First-principles data

the orthorhombic HoNiSi2 (131) surface (Cmcm) (terminated by Ni over Si) was studied in r2SCAN, where its specific surface energy equals 1.47 J/m2.
Within r²SCAN+U, the tetragonal nickel gallate (100) surface (P4122) (terminated by a half layer of O over a half layer of Ga2O2 and NiGa3O4) is found to have a specific surface energy of 1.73 J/m2.
Within PET-MAD-S 1.6 (machine-learned potential), the monoclinic CsMgInAs2 (010) surface (C2/m) (slab thickness = 4.4 Å) is found to have a specific surface energy of 0.45 J/m2.
The (010) surface of InGa2N2As (Imm2) (3.6 Å film) was studied in r²SCAN+rVV10, where its specific surface energy equals 0.74 J/m2.
The (110) surface of SrLa5In4 (P4/mmm) (5.5 Å film) was studied in HSE06 (remark: doubtful: it includes the strain energy of another functional's geometry), where its specific surface energy equals 0.70 J/m2.
the trigonal GaZr2CS2 (0001) surface (P-3m1) was studied in r2SCAN, where its specific surface energy equals 0.00 J/m2.
Within r²SCAN+SOC, the orthorhombic La3AuAg3 (010) surface (Imm2) (slab thickness = 9.4 Å) (remark: doubtful: it includes the strain energy of another functional's geometry) is found to have a specific surface energy of 0.99 J/m2.
The (21-31) surface of Sc3Si5 (P-62m) was studied in r2SCAN, where its specific surface energy equals 1.16 J/m2.
the monoclinic Fe5CoGe6 (001) surface (P2/m) was studied in r2SCAN, where its specific surface energy equals 1.28 J/m2.
the tetragonal YRh2B2C (100) surface (I4/mmm) (slab thickness = 7.5 Å) was studied in PET-OMAD-S (machine-learned potential), where its specific surface energy equals 1.96 J/m2.
The (11-20) surface of YScSe2 (P-3m1) (9.5 Å film) was studied in r2SCAN, where its specific surface energy equals 0.98 J/m2.
Within r2SCAN, the tetragonal Zr4AlGe (332) surface (I422) is found to have a specific surface energy of 1.95 J/m2.
the trigonal RaSb2O6 (11-20) surface (P-31m) (slab thickness = 8.0 Å) was studied in r²SCAN+D4, where its specific surface energy equals 1.25 J/m2.
the Mg2Cu3Si-type Mn2Co3Ge (11-21) surface was studied in r2SCAN, where its specific surface energy equals 1.99 J/m2.
the orthorhombic ZrRuB (211) surface (Pmma) was studied in r2SCAN, where its specific surface energy equals 2.64 J/m2.
the rhombohedral GaNb4S8 (02-21) surface (R3m) was studied in r2SCAN, where its specific surface energy equals 0.63 J/m2.
the tetragonal ordered Rb0.5K0.5Br0.5I0.5 (110) surface (P4/mmm) (slab thickness = 13.8 Å) was studied in PBEsol, where its specific surface energy equals 0.10 J/m2.
the triclinic C14H18O12S2Zn (021) surface (P-1) (terminated by O over 3 H) was studied in r²SCAN+rVV10, where its specific surface energy equals 0.20 J/m2.
the hexagonal WRe3C2 (20-23) surface (P-6m2) was studied in r2SCAN, where its specific surface energy equals 3.84 J/m2.
Within HSE06, the tetragonal Nb2PdSi2 (100) surface (P4/mbm) (slab thickness = 19.1 Å) (remark: doubtful: it includes the strain energy of another functional's geometry) is found to have a specific surface energy of 2.58 J/m2.
Within r2SCAN, the NaCl-type lutetium monoselenide (100) surface (terminated by LuSe over LuSe) is found to have a specific surface energy of 0.42 J/m2.
Within r2SCAN, the cubic TiAg7 (100) surface (Fm-3m) is found to have a specific surface energy of 1.04 J/m2.
the orthorhombic Hf2ZrN (100) surface (Cmmm) (terminated by Hf2ZrN over Hf2ZrN) was studied in r2SCAN, where its specific surface energy equals 1.89 J/m2.
the orthorhombic Pt5Si3 (021) surface (Pbam) was studied in r2SCAN (remark: perhaps lowered by a distortion), where its specific surface energy equals 1.21 J/m2.
Within r2SCAN, the tetragonal LiTa3Os4 (213) surface (I41/amd) is found to have a specific surface energy of 3.31 J/m2.
Within r²SCAN+rVV10, the monoclinic HfSe2S (102) surface (P21/m) is found to have a specific surface energy of 0.33 J/m2.
The (110) surface of Cd14GeTe16 (P-42m) was studied in r²SCAN+rVV10, where its specific surface energy equals 0.39 J/m2.
The (001) surface of Ba2PdO3 (Immm) (ending in O over Ba) was studied in r2SCAN, where its specific surface energy equals 0.51 J/m2.
The (010) surface of AcSnGe (Cmmm) was studied in r2SCAN, where its specific surface energy equals 0.67 J/m2.
the hexagonal Sc3IrGa5 (10-10) surface (P-62m) (slab thickness = 11.4 Å) was studied in PET-MAD-S 1.6 (machine-learned potential), where its specific surface energy equals 1.62 J/m2.
Within r2SCAN, the rhombohedral K4Dy3BiSe8 (12-32) surface (R-3m) is found to have a specific surface energy of 0.52 J/m2.
Within r2SCAN, the trigonal BaSrCaMgSi2O8 (11-20) surface (P3m1) (terminated by 2 O over BaSrCaMgSi2O4) is found to have a specific surface energy of 1.05 J/m2.